Computed values

| formula | theory | band offset CBM(In$_{0.25}$Al$_{0.125}$Ga$_{0.625}$As$_{0.125}$Sb$_{0.875}$) − CBM(In$_{0.25}$Ga$_{0.75}$As$_{0.3125}$Sb$_{0.6875}$) [eV] | band offset VBM(In$_{0.25}$Ga$_{0.75}$As$_{0.3125}$Sb$_{0.6875}$) − VBM(In$_{0.25}$Al$_{0.125}$Ga$_{0.625}$As$_{0.125}$Sb$_{0.875}$) [eV] | theoretical band gap E$_{g}$ of In$_{0.25}$Ga$_{0.75}$As$_{0.3125}$Sb$_{0.6875}$ [eV] | theoretical band gap E$_{g}$ of In$_{0.25}$Al$_{0.125}$Ga$_{0.625}$As$_{0.125}$Sb$_{0.875}$ [eV] |
|---|---|---|---|---|---|
| interface of In$_{0.25}$Ga$_{0.75}$As$_{0.3125}$Sb$_{0.6875}$ with In$_{0.25}$Al$_{0.125}$Ga$_{0.625}$As$_{0.125}$Sb$_{0.875}$, (001) orientation, at the in-plane lattice constant of InAs | HSE06+SOC | 0.279 | -0.0833 | 0.336 | 0.532 |